r²SCAN+U predicts that RbK2UBr6 (space group R3) has an effective mass of electrons of 46.00 m_0. r²SCAN+U gives Ag$_2$MnFe$_2$(PO$_4$)$_3$ (space group C2/c) an electron m* (∥ b) of 5.6 m_0 and an effective electron mass in the c direction of 20 m_0.